First-principles data

Q: What does DFT (PBEsol) give for tetragonal IrZrAs in No. 129?
A: The unit cell volume (Z = 2) is 118.0 Å³.

Q: What does r2SCAN meta-GGA give for monoclinic NaRbO$_6$ in No. 12?
A: The volume of the unit cell is 241.1 Å³ and the number of formula units Z is 2.

Q: What does rev-vdW-DF2 give for rhombohedral SnPb$_4$SeTe$_4$ in No. 160?
A: The unit cell volume (hexagonal axes, 30 atoms) is 1031 Å³.

Q: What does r2SCAN meta-GGA give for tetragonal SnZnRb$_2$Se$_4$ in No. 121?
A: The volume of the conventional unit cell (16 atoms) is 474.4 Å³ and the volume per atom is 29.65 Å³.

Q: What does DFT-LDA give for Ca2TiSnO6 in P4/mmm?
A: The unit cell volume is 118.6 Å³ and the number of atoms in the cell is 10.

Task: estimate the PET-OMAD-S (machine-learned potential) result for orthorhombic AlInPAs in No. 17.
Answer: conventional cell volume 192.3 Å³ and number of formula units Z 2

Q: What does rMS-RPBEl give for ReNi4 in I4/m?
A: The cell volume is 111.5 Å³ and the number of atoms in the cell is 10.

Q: What does revPBE+D3 give for orthorhombic FeErO$_3$ in No. 62?
A: The cell volume (Z = 4) is 221.8 Å³.

Q: What does r2SCAN meta-GGA give for cubic InV$_6$Sb in No. 200?
A: The cell volume V is 126.6 Å³, the number of atoms in the cell is 8 and the volume per atom is 15.82 Å³.

Q: What does r2SCAN+rVV10 give for triclinic C$_{13}$H$_{17}$NO$_3$ in No. 2?
A: The cell volume V is 568.5 Å³ and the number of formula units Z is 2.

Task: estimate the r2SCAN0 result for monoclinic Mo$_3$Bi$_2$O$_{12}$ in No. 14.
Answer: volume of the unit cell (68 atoms) 953.4 Å³

Task: estimate the GAM result for hexagonal KClF$_2$ in No. 194.
Answer: volume of the unit cell 187.4 Å³, number of formula units Z 2 and volume per atom 23.42 Å³